{"formula": "K2O4U", "sg": "I4/mmm, no. 139", "xc": "HSE06, with r²SCAN's spin-orbit correction", "theoretical absorber energy bandgap (Eg) in the photodiode [eV]": 3.42}
{"formula": "AgCdCuS4Sn", "sg": "I-4, no. 82", "case": "wavelength: 850, thickness: 800, diameter: 10, bias: 2.8, gap: HSE06, bands: hse06, hole mobility: 16", "xc": "HSE06, with r²SCAN's spin-orbit correction", "remark": "with an input set by hand", "theoretical absorber energy bandgap (Eg) in the photodiode [eV]": 1.08}
{"formula": "B1 BaO", "xc": "HSE06, with r²SCAN's spin-orbit correction", "theoretical absorber energy bandgap (Eg) in the photodiode [eV]": 3.29}
{"formula": "BrNTi", "sg": "P4/nmm, no. 129", "case": "wavelength: 850, thickness: 1500, diameter: 30, bias: 3, gap: HSE06, bands: hse06, shift: -0.2", "xc": "HSE06, with r²SCAN's spin-orbit correction and a shift set by hand", "remark": "with an input set by hand", "theoretical absorber energy bandgap (Eg) in the photodiode [eV]": 1.27}
{"formula": "Ca3CdO4", "sg": "Imm2", "xc": "HSE06, with r²SCAN's spin-orbit correction", "theoretical absorber energy bandgap (Eg) in the photodiode [eV]": 3.39}
{"formula": "cubic BaSnO3", "sg": "Pm-3m", "case": "wavelength: 266, thickness: 1000, diameter: 30, bias: 2, gap: G0W0, bands: semilocal", "xc": "G₀W₀@r²SCAN, with r²SCAN's spin-orbit correction", "theoretical absorber energy bandgap (Eg) in the photodiode [eV]": 2.97}